Simulation summary

DFT (r2SCAN) gives Ba2Sr3Si7 (barium strontium silicide) in P-62m an energy above hull of 4 meV/atom, a cohesive energy of 4.01 eV/atom, a states at Fermi level of 0.23 per eV per atom, an unenhanced Sommerfeld coefficient of 6.6 mJ/(mol K²) and a density of 3.82 g/cm³. DFT (r2SCAN) predicts that crystalline NiSb has a volume change on forming from the elements of -18.7 %, a heat of formation of -49.2 kJ/mol, an energy above competing phases of -17.4 kJ/mol, a Young's modulus of 151 GPa, a bulk modulus of 124 GPa and a shear modulus of 58 GPa. DFT (r2SCAN) predicts that intermetallic Mg6IrPt2 in P-3m1 has an energy above hull of 82 meV/atom, a cohesive energy of 3.73 eV/atom, a states at Fermi level of 0.33 per eV per atom, an unenhanced Sommerfeld coefficient of 7.02 mJ/(mol K²), a density of 8.01 g/cm³ and a formation energy with spin-orbit coupling of -0.509 eV/atom. DFT (r2SCAN) predicts that intermetallic Nb14MoAl in P4/mmm has an energy above hull of 33 meV/atom, a cohesive energy of 6.26 eV/atom, a states at Fermi level of 1.11 per eV per atom, an unenhanced Sommerfeld coefficient of 41.8 mJ/(mol K²) and a density of 8.33 g/cm³.